Calculated properties

When orthorhombic GaMn2Ni [Pmma] is calculated with r2SCAN+rVV10, the magnetization M is 0.00 μB/atom.

We ran GGA-PBEsol on Zr4CN3 [Pm-3m] (on the lattice of Ti4CN3) and found that its average nearest-neighbour interatomic distance is 2.112 Å and its mean bond length between the Zr site and its 6 nearest neighbours is 2.112 Å.

When Pt is calculated with GGA-PBEsol (remark: doubtful: the average over energy may be far from the value at the Fermi level itself, and can even change the other way), the average DOS within approximately ±0.4 eV of the Fermi level is 1.486 states/eV per atom.

We ran r2SCAN+rVV10 on orthorhombic Au2GeS4Sr [I222] and found that its mass per unit volume is 6.00 g/cm3 and its cohesive energy Ec is 4.04 eV/atom.

We ran rev-vdW-DF2 on monoclinic Ga4O8Si [C2/m] (at 1.5 GPa) and found that its directionally averaged hole effective mass (harmonic mean) is 4.227 m_0.

We ran GGA-PBEsol on Ca2TeSe [P4/mmm] and found that its calculated bandgap energy is 1.50 eV.

When Y2Ni2I [P63/mmc] is calculated with r2SCAN+rVV10 (remark: the magnetic order is undecided), the max. atomic moment is 0.11 μB, the μ_0M_s is 0.02 T, the magnitude of the spin polarisation P at the Fermi energy is 28 % and the energy of the lowest non-ferromagnetic order relative to the ferromagnetic state is 0.0 meV per magnetic atom.

When a substitutional sulfur impurity at the bromine site in monoclinic BrClV [Cm] (1 in 12) is calculated with PBE+D3(BJ), the cell length a is 6.022 Å, the lattice parameter b is 3.657 Å, the length of lattice vector c is 5.994 Å, the average distance from the dopant site to its 3 nearest neighbors is 2.328 Å and the change in average atomic volume is -1.164 %.